Computed values

compound, symmetry, functional, "⟨d_NN⟩ (Mg site, 6-fold coordination) [Å]"
InMgTlI₂Br₄, C2, r2SCAN, 2.769